When Bi (R-3m) is measured, the Debye temperature is 119 K (0 K). Bi-I was studied in HSE06+D3, where its θ_D equals 161 K.
In the lab, AlTi2N (P63/mmc) shows a Debye temperature of 740 K (211 MAX phase, from elastic constants). Within HSE06, AlTi2N MAX phase is found to have a θ_D of 779 K.
Measurements on CsBr (Pm-3m) find a Debye temperature of 149 K (CsCl structure, 298 K, from elastic constants). B2 CsBr was studied in HSEsol, where its θ_D equals 142 K.